Task: estimate the r²SCAN result for Sn3SiO8 (Immm).
Answer: lowest zone-center optical phonon frequency (negative if imaginary) 107.2 cm^-1, average lattice thermal conductivity at 300 K 18.11 W/(m·K) and average κL at 300 K (isotopically pure) 18.64 W/(m·K)

Task: estimate the GGA-PBEsol result for Ba3MgO4 (Cmmm).
Answer: lowest zone-center optical phonon frequency (negative if imaginary) -190.4 cm^-1, average ε∞ 4.336 and directionally averaged long-wavelength refractive index 2.082

Q: What does HSE03 give for Bi2O2Te (bismuth oxytelluride) (I4/mmm)?
A: The lowest zone-center optical phonon frequency (negative if imaginary) is 26.07 cm^-1.

Q: What does PET-OMAD-S (machine-learned potential) give for Ag2ScGaSSe3 (P1)?
A: The lowest zone-center optical phonon frequency (negative if imaginary) is 22.94 cm^-1.

Q: What does MACE-MPA-0+D3(BJ) (machine-learned potential) give for Al4TeSe2S (Pm)?
A: The lowest zone-center optical phonon frequency (negative if imaginary) is 54.30 cm^-1.

Task: estimate the rev-vdW-DF2 result for bulk Janus 3R-MoSSe (at p = 2 GPa).
Answer: lowest zone-center optical phonon frequency (negative if imaginary) 207.5 cm^-1

Task: estimate the PET-MAD-S 1.6 (machine-learned potential) result for HfTi2Mg (P4/mmm).
Answer: lowest zone-center optical phonon frequency (negative if imaginary) 148.3 cm^-1

Q: What does r²SCAN give for SrInSn (P63mc) (in the unit cell of SrHgSn)?
A: The lowest zone-center optical phonon frequency (negative if imaginary) is 38.83 cm^-1.

Q: What does r²SCAN give for Co4Ti3Fe (Im-3m)?
A: The lowest zone-center optical phonon frequency (negative if imaginary) is 161.9 cm^-1.

Task: estimate the SevenNet-0 (machine-learned potential) result for Rh3As2 (P-3m1).
Answer: lowest zone-center optical phonon frequency (negative if imaginary) -41.78 cm^-1

Task: estimate the vdW-DF2 result for TiNI (titanium nitride iodide) (P4/nmm).
Answer: lowest zone-center optical phonon frequency (negative if imaginary) -77.28 cm^-1

Task: estimate the r²SCAN result for Sr2MnSeO6 (I4/m) (remark: not the ground state).
Answer: lowest zone-center optical phonon frequency (negative if imaginary) -358.0 cm^-1

Q: What does r²SCAN give for In3Al2P3Sb2 (R3m)?
A: The lowest zone-center optical phonon frequency (negative if imaginary) is 30.79 cm^-1.

Task: estimate the r²SCAN result for TiAl3-type Pd3In (I4/mmm).
Answer: lowest zone-center optical phonon frequency (negative if imaginary) 131.5 cm^-1

Task: estimate the PET-OMat-S (machine-learned potential) result for CdHg2ZnTe4 (P-4m2).
Answer: lowest zone-center optical phonon frequency (negative if imaginary) 24.44 cm^-1

Task: estimate the r²SCAN result for half-Heusler HfPtGe (F-43m).
Answer: lowest zone-center optical phonon frequency (negative if imaginary) 172.3 cm^-1, average lattice thermal conductivity at 300 K 18.40 W/(m·K) and average κL at 300 K (isotopically pure) 18.99 W/(m·K)

Q: What does HSE06+D3 give for CH4 (methane) (I-43m) (at p = 0.5 GPa) (remark: doubtful: two programs disagree under rVV10)?
A: The lowest zone-center optical phonon frequency (negative if imaginary) is 176.0 cm^-1.

Task: estimate the GGA-PBEsol result for AgSn2Te3 (Immm) (uniaxial strain ∥ [010]: +3%, transverse dimensions constant).
Answer: lowest zone-center optical phonon frequency (negative if imaginary) -26.70 cm^-1

Q: What does r²SCAN give for In2Al3N5 (R3m) (-1% equibiaxial strain in (0001))?
A: The lowest zone-center optical phonon frequency (negative if imaginary) is 62.53 cm^-1, the average ε∞ is 5.379 and the directionally averaged long-wavelength refractive index is 2.319.

Task: estimate the r²SCAN result for V4Ni (C2/m) (under biaxial strain of +3% in the (001) plane, other dimensions fixed).
Answer: lowest zone-center optical phonon frequency (negative if imaginary) 117.2 cm^-1

Q: What does r²SCAN give for Mg4Se3O (P-43m)?
A: The lowest zone-center optical phonon frequency (negative if imaginary) is 87.45 cm^-1.

Q: What does SevenNet-l3i5 (machine-learned potential) give for CoRh2Pt (I-4m2)?
A: The lowest zone-center optical phonon frequency (negative if imaginary) is 97.03 cm^-1.

Q: What does GFN1-xTB (tight binding) give for Si5C (P3m1) (+1.6% equibiaxial strain in (0001))?
A: The lowest zone-center optical phonon frequency (negative if imaginary) is 89.14 cm^-1.

Task: estimate the r²SCAN result for V7Ge (Pm-3).
Answer: lowest zone-center optical phonon frequency (negative if imaginary) 145.6 cm^-1

Task: estimate the HSE result for VWO2 (R-3m).
Answer: lowest zone-center optical phonon frequency (negative if imaginary) 147.7 cm^-1

Task: estimate the HSE result for HfReSn2S8 (C2/m).
Answer: lowest zone-center optical phonon frequency (negative if imaginary) -64.06 cm^-1

Q: What does MACE-MPA-0 (machine-learned potential) give for BaSiO3 (Pm-3m) (on the lattice of SrSiO3)?
A: The lowest zone-center optical phonon frequency (negative if imaginary) is 291.4 cm^-1.

Task: estimate the PET-OMat-S (machine-learned potential) result for Si7Ge9 (P3m1) (+0.8% strain applied along the [0001] axis).
Answer: lowest zone-center optical phonon frequency (negative if imaginary) 38.43 cm^-1

Task: estimate the PET-OMAD-S (machine-learned potential) result for BaPt2Zn2 (I4/mmm).
Answer: lowest zone-center optical phonon frequency (negative if imaginary) 65.92 cm^-1

Task: estimate the GGA-PBEsol result for GaAl5P5As (Cm) (at p = 3 GPa).
Answer: lowest zone-center optical phonon frequency (negative if imaginary) 74.74 cm^-1, average ε∞ 8.816 and directionally averaged long-wavelength refractive index 2.969

Q: What does PET-OMat-S (machine-learned potential) give for Hf2CrIn (P4/mmm) (+1.6% strain applied along the [100] axis)?
A: The lowest zone-center optical phonon frequency (negative if imaginary) is 76.98 cm^-1.

Q: What does optPBE-vdW give for LiSeAsTe (Cm)?
A: The lowest zone-center optical phonon frequency (negative if imaginary) is 51.38 cm^-1.